Computed values

## NpYb<sub>6</sub>O<sub>12</sub> (R-3, no. 148)
r2SCAN shifted to the HSE06 gap results
refractive index at 589 nm (across c): 2.09
refractive index at 589 nm (along c): 2.03

## AlInTeO<sub>6</sub> (P-31c, no. 163)
r2SCAN results
volume: 11 Å³ per atom

## Al<sub>11</sub>NaO<sub>17</sub> (R3m, no. 160)
r2SCAN results
field gradient Vzz (Na): -1.11 ×10²¹ V/m²
field gradient's asymmetry (Na): 0.00
quadrupole coupling size (Na): 2.78 MHz
highest NQR line (Na): 1.39 MHz

## TiRuIrGa (F-43m), at 300 K
r2SCAN results
frequency below which heat is carried (50%): 93 cm-1
frequency below which heat is carried (90%): 197 cm-1

## TiV2C3 (P21/m)
r2SCAN results
density: 5.55 g/cm³
energy above competing phases: 41 meV/atom
cohesive energy: 6.83 eV/atom
states at Fermi level: 0.40 per eV per atom

## HfMg<sub>2</sub>Sc<sub>5</sub> (I4/mmm, no. 139)
r2SCAN results
remark: metallic, and in good metals electrons carry most of the heat
bulk over shear modulus: 1.67
longitudinal sound speed: 5.10 km/s
transverse sound speed: 2.94 km/s
mean sound speed: 3.27 km/s
Debye temperature: 338 K
minimum lattice thermal conductivity: 0.74 W/(m K)

## RuCuCa<sub>2</sub>O<sub>6</sub> (P2<sub>1</sub>/c, no. 14)
r2SCAN results
hole mass (along b): 2.0 m_e
hole mass (at 9° from a): 2.2 m_e
hole mass (at 9° from the normal to the ab plane): 2.6 m_e

## PdPt<sub>4</sub>FeAs (P4/mmm, no. 123)
PBEsol results
formation energy: -0.2 eV per atom

## Ia-3 Sc<sub>2</sub>O<sub>3</sub>(110) grown on R-3m KNdTe<sub>2</sub>(10-14)
r2SCAN+rVV10 results
work of separation: 0.937 J/m²
shortest distance across: 2.42 Å
interface dipole: -1.34 eV

## σ-Ni<sub>2</sub>P<sub>2</sub>O<sub>7</sub> (P2<sub>1</sub>/c, no. 14), T = 300 K
r2SCAN+U results
frequency below which heat is carried (50%): 70 cm-1
frequency below which heat is carried (90%): 209 cm-1

## Ni<sub>4</sub>Mn (Immm, no. 71)
r2SCAN results
unscreened plasma energy of free electrons: 6.17 eV
least unscreened plasma energy over polarisations: 5.60 eV
plasmonic quality −ε1/ε2 at 633 nm: 0.38
sunlight absorbed by an opaque piece: 34 %
daylight through a 10 nm film: 20 %
width of hyperbolic range: 0.00 eV

## AuCu<sub>3</sub>Ca<sub>4</sub> (Pmm2, no. 25)
r2SCAN results
nearest neighbours (Cu–Cu): 2.45 Å
nearest neighbours (Cu–Au): 2.60 Å
nearest neighbours (Ca–Cu): 2.97 Å
nearest neighbours (Ca–Au): 3.10 Å